DFT results

Ir3La6P (space group No. 11) by r2SCAN → mean Bader charge on lanthanum atoms 1.32 e, mean Bader charge on iridium atoms -2.03 e, mean Bader charge on phosphorus atoms -1.80 e
WPbO4I (space group No. 12) by r2SCAN+rVV10 → mean Bader charge on lead atoms 1.53 e, mean Bader charge on tungsten atoms 2.93 e, mean Bader charge on oxygen atoms -1.12 e, mean Bader charge on iodine atoms 0.03 e
C24H12B2N4S4 (space group No. 2) by r2SCAN+rVV10 → mean Bader charge on carbon atoms 0.15 e, mean Bader charge on hydrogen atoms 0.09 e, mean Bader charge on boron atoms 1.16 e, mean Bader charge on nitrogen atoms -1.23 e, mean Bader charge on sulfur atoms -0.50 e
Na3PbIn3O8 (space group R-3m) by r2SCAN → mean Bader charge on sodium atoms 0.88 e, mean Bader charge on lead atoms 2.02 e, mean Bader charge on indium atoms 1.90 e, mean Bader charge on oxygen atoms -1.29 e